With r²SCAN+U shifted to the HSE06 gap, we obtain for tetragonal Co2Sr2O5 (P4/mmm) an index of refraction at 589 nm for light polarized perpendicular to the c-axis of 2.41 and a refractive index n in the crystallographic c direction at λ = 589 nm of 2.36.
Calculations on monoclinic InYS3 (P2_1/m) with r²SCAN+rVV10 shifted to the HSE06 gap yield a refractive index along the b axis at 589 nm of 2.39, a refractive index at 589 nm at 27° to the c axis of 2.40 and a refractive index at 589 nm in a direction 14° from the a axis of 2.45.
Calculations on Cs2DyLuS4 (P-3m1) with r²SCAN+rVV10 shifted to the HSE06 gap yield an index of refraction at 589 nm for light polarized perpendicular to the c-axis of 2.31 and a refractive index n in the crystallographic c direction at λ = 589 nm of 2.25.
With r²SCAN+rVV10 shifted to the HSE06 gap, we obtain for N2S3O (Cc) a refractive index at 589 nm at 56° to the c axis of 1.89, a refractive index along the b axis at 589 nm of 2.29 and a refractive index at 589 nm in a direction 29° from the a axis of 2.62.
With r²SCAN shifted to the HSE06 gap, we obtain for Dy(SO4)F (Pnma) a n_a(589 nm) of 1.65, a refractive index along the b axis at 589 nm of 1.62 and a refractive index n in the crystallographic c direction at λ = 589 nm of 1.65.
With r²SCAN shifted to the HSE06 gap, we obtain for ZrCuSiAs-type MnLaAsO an index of refraction at 589 nm for light polarized perpendicular to the c-axis of 3.37 and a refractive index n in the crystallographic c direction at λ = 589 nm of 3.09.
Calculations on triclinic Ti2Ba5N6 (P-1) with r²SCAN shifted to the HSE06 gap yield a n (λ = 589 nm, E at 55° to b) of 2.68, a refractive index at 589 nm in a direction 33° from the a axis of 2.69 and a refractive index at 589 nm at 38° to the c axis of 2.77.
With r²SCAN+U shifted to the HSE06 gap, we obtain for trigonal UMgTlBr6 (P-31c) an index of refraction at 589 nm for light polarized perpendicular to the c-axis of 1.94 and a refractive index n in the crystallographic c direction at λ = 589 nm of 1.92.
Calculations on rhombohedral LuBiB2O6 (R-3) with r²SCAN shifted to the HSE06 gap yield an index of refraction at 589 nm for light polarized perpendicular to the c-axis of 2.02 and a refractive index n in the crystallographic c direction at λ = 589 nm of 1.94.
Calculations on KLi2SiF8 (P-1) with r²SCAN shifted to the HSE06 gap yield a refractive index at 589 nm in a direction 33° from the a axis of 1.34, a refractive index at 589 nm at 47° to the c axis of 1.35 and a n (λ = 589 nm, E at 35° to b) of 1.51.
With r²SCAN shifted to the HSE06 gap, we obtain for Al2CO (P-4m2) an index of refraction at 589 nm for light polarized perpendicular to the c-axis of 2.19 and a refractive index n in the crystallographic c direction at λ = 589 nm of 2.45. When Al2CO (hexagonal, P63mc) is measured, the refractive index is 2.11 (at 589 nm, in the basal plane) and the refractive index is 2.16 (at 589 nm, along c).
Calculations on rhombohedral SrMg3C4O12 (R32) with r²SCAN shifted to the HSE06 gap yield an index of refraction at 589 nm for light polarized perpendicular to the c-axis of 1.69 and a refractive index n in the crystallographic c direction at λ = 589 nm of 1.52.
With r²SCAN+U shifted to the HSE06 gap, we obtain for tetragonal V2GaO6 (P4_2nm) an index of refraction at 589 nm for light polarized perpendicular to the c-axis of 2.97 and a refractive index n in the crystallographic c direction at λ = 589 nm of 2.87.
Calculations on tetragonal K2CaZr(C2O4)4·8H2O (I-4) with r²SCAN+rVV10 shifted to the HSE06 gap yield an index of refraction at 589 nm for light polarized perpendicular to the c-axis of 1.59 and a refractive index n in the crystallographic c direction at λ = 589 nm of 1.58.
With r²SCAN+rVV10 shifted to the HSE06 gap, we obtain for La3PSe6 (Cmc21) a n_a(589 nm) of 2.96, a refractive index along the b axis at 589 nm of 2.95 and a refractive index n in the crystallographic c direction at λ = 589 nm of 2.96.
With r²SCAN+rVV10 shifted to the HSE06 gap, we obtain for monoclinic CdN2H6F2 (C2/m) a refractive index along the b axis at 589 nm of 1.55, a refractive index at 589 nm at 19° to the c axis of 1.56 and a refractive index at 589 nm in a direction 26° from the a axis of 1.59.